Simulation summary

Crystal	Space group	Method	Result
Na₃B₇O₁₂	No. 2	DFT (r2SCAN)	unit cell volume (44 atoms) 466.4 Å³
L10 PtZn	No. 123	DFT (r2SCAN)	unit cell volume 28.30 Å³; number of formula units Z 1
Ba5PdAu2O	Cmc21	DFT (r2SCAN)	unit cell volume 1253 Å³; number of formula units Z 4
La2NiRh	Amm2	DFT (r2SCAN)	unit cell volume 185.8 Å³; number of formula units Z 2